DFT results

## intermetallic Zn6InGa2 in P4/mmm, tetragonal
r2SCAN results
resistivity–mean free path product along the worst axis: 9.71 ×10⁻¹⁶ Ω m²

## BaFeRhAs2 (barium iron rhodium arsenide) in I-4m2, tetragonal
r2SCAN results
resistivity–mean free path product along the worst axis: 31.5 ×10⁻¹⁶ Ω m²

## intermetallic CoCu in P3m1, trigonal
r2SCAN results
resistivity–mean free path product along the worst axis: 14.0 ×10⁻¹⁶ Ω m²
transport spin polarization Pt: 63 %

## intermetallic Hf3TaNi2 in Fmm2, orthorhombic
r2SCAN results
resistivity–mean free path product along the worst axis: 25.8 ×10⁻¹⁶ Ω m²